{"compound": "Sn3GeO5", "space_group": "P2_1", "method": "r2SCANh", "unit cell volume [Å³]": 295.6, "number of formula units Z": 2}